Formula; Symmetry; Case; Method; Remark; Result
K2ScInO4; P2/m; N substituting for O (next to 2 In and 1 Sc), 1 in 16; HSE06; -; "calculated widest gap near the Fermi level 2.227 eV; calculated gap between filled and empty levels 2.227 eV; net spin moment of the cell 1 μB; largest spin moment on one atom 0.744 μB"
SrSi₆N₈ (010) deposited on Rb₂S (111); -; -; r²SCAN+rVV10 with HSE06 band edges; -; "valence offset (film less substrate) -2.31 eV; conduction offset (film less substrate) -0.827 eV"
trigonal LiTlTcCl₆; P3̄1c; -; r²SCAN+rVV10; without LO-TO splitting; highest zone-center phonon 373 cm⁻¹
tetragonal Sc₄TiN₄; I4/m; -; r²SCAN; -; "highest phonon frequency 613 cm-1; mean phonon frequency 361 cm-1; Debye temperature of the mean phonon frequency 693 K; widest phonon gap 11 cm-1; zero point energy 67.2 meV/atom; isochoric specific heat at 298 K 0.610 J/(g K)"
cubic Fr₂TlLuF₆; Fm3̄m; -; HSE06; -; calculated band gap 5.97 eV
MgInBr3; Pnma; (001) surface, ending in Br over In, from the bulk band edges; r²SCAN+rVV10; -; surface electron affinity 3.67 eV
B-Ta₂O₅; -; Zn interstitial defect (Znᵢ), in the growth regime where the defect forms most readily; r²SCAN with HSE06 band edges; further charges may be stable; formation energy with Fermi level at valence band top (charge +2) -6.29 eV
hexagonal Y₂ScCu₆; P6/mmm; -; r²SCAN; -; formation energy -0.20 eV per atom